Formula  Space group  Functional  Result
YMnNiP2  I-4m2  r2SCAN  distance between the nearest manganese and phosphorus atoms 2.31 Å; distance between the nearest nickel and phosphorus atoms 2.31 Å; distance between the nearest yttrium and phosphorus atoms 2.98 Å
trigonal Ta₃CrGa₂C₂  P3m1, no. 156  r2SCAN  theoretical band gap E_g 0.00 eV